KLiCdS₂ (space group P3m1); r2SCAN shifted to the HSE06 gap; zero-frequency electronic refractive index: 2.05; optical dielectric constant: 4.21; RI at 589 nm: 2.15; birefringence in the long-wavelength limit: 0.024; refractive-index anisotropy at 589 nm: 0.016; E_onset (direct absorption, α = 1/μm): 2.75 eV